Calculated properties

Q: What does r²SCAN, harmonic, at constant volume give for Pd8GeTe2 (R3c)?
A: The harmonic heat capacity C_V at 298 K (r2SCAN) is 266 J/(mol K).

Task: estimate the r²SCAN, harmonic, at constant volume result for LuB₂C₂ (P4/mbm, tetragonal).
Answer: harmonic heat capacity C_V at 298 K (r2SCAN) 71.5 J/(mol K)

Task: estimate the r²SCAN, harmonic, at constant volume result for Hf3SnO8 (P2).
Answer: harmonic heat capacity C_V at 298 K (r2SCAN) 228 J/(mol K)

Task: estimate the r²SCAN+rVV10, harmonic, at constant volume result for Sc₅SiTe₄ (I4/m, tetragonal).
Answer: harmonic heat capacity C_V at 298 K (r2SCAN) 235 J/(mol K)